Simulation summary

Task: estimate the DFT (r2SCAN) result for Y2Si (space group Cmcm).
Answer: stiffness coefficient c44 19.1 GPa, stiffness coefficient c55 60.5 GPa and stiffness coefficient c66 71.6 GPa

Q: What does DFT-PBEsol give for SnBa2Te3 (space group C2/c) (under 1.5 GPa pressure) (remark: doubtful)?
A: The electron effective mass m* is 0.49 m_e.

Task: estimate the DFT (r2SCAN) result for InPt4Rh (space group C2/m).
Answer: σ_abs/V for a small spherical nanoparticle in water at λ = 400–700 nm 14 μm²/μm³ and σ_abs/V for a small spherical nanoparticle in water at λ = 700–1350 nm 3.0 μm²/μm³

Task: estimate the DFT (r2SCAN) result for Au3P11 (space group Cm) (T/K = 300).
Answer: force from third-order IFCs as % of that from second-order IFCs at classical thermal displacements 17, percent 4-phonon contribution to τ⁻¹ of heat-carrying phonons 17 and wave-like tunneling share of κ_L in percent 19

Q: What does r2SCAN+rVV10 give for VRbCl6 (space group C2/m)?
A: The shortest V–Cl distance is 2.23 angstrom and the shortest Rb–Cl distance is 3.42 angstrom.

Q: What does hybrid DFT (HSE06) give for ordered K0.4Li0.6F (space group Amm2)?
A: The theoretical band gap is 8.62 eV.

Task: estimate the r2SCAN with HSE06 band edges result for an As substitutional on Si (As(Si)) in lanthanum disilicate (space group P1) (on the 1a site, fractional coordinates 0.46, 0.87, 0.05).
Answer: zero-phonon transition energy for hole capture by the q = -3 defect 5.64 eV, E_rel (h⁺ capture at q = -3) 1.40 eV, average phonon energy for hole capture in charge state -3 42 meV, HR factor S, lower limit (h⁺ capture, charge state -3) 33.3, classical nonradiative hole-trapping barrier (defect charge -3 before capture) 3.19 eV and emission peak energy for radiative hole capture in charge state -3 4.23 eV

Task: estimate the DFT (LDA) result for ordered Mg0.25Zn0.75Te0.25S0.5Se0.25 (space group Amm2).
Answer: atomic volume 22.4 Å³/atom

Task: estimate the DFT (r2SCAN) result for Li3Mg2RhO6 (space group C2/m).
Answer: electric field gradient V_zz at Mg 0.23 ×10²¹ V/m², Mg-site field-gradient asymmetry parameter 0.09, abs(C_Q) for Mg 1.11 MHz, max. NQR freq. (Mg) 0.331 MHz, electric field gradient V_zz at Rh 12.0 ×10²¹ V/m² and Rh-site field-gradient asymmetry parameter 0.02

Task: estimate the r2SCAN with HSE06 band edges result for a S-site vacancy (V(S)) in Mg6SeS5 (space group C2/m) (at (0, 0.33, 0), Wyckoff 4g, synthesis conditions most conducive to this defect) (remark: further charges may be stable).
Answer: energy of defect formation with the Fermi level at the gap centre 0.18 eV

Q: What does DFT (r2SCAN) give for zirconium monoarsenide (space group R3m)?
A: The ε_1 at 633 nm is 2.6 and the imaginary part of the relative permittivity at 633 nm is 16.

Q: What does PBEsol+D3(BJ) give for the (100) surface of NaAsS2 (space group C2/c) (13.2 Å film) (remark: doubtful: it includes the strain energy of another functional's geometry)?
A: The γ_surf is 0.51 J/m2.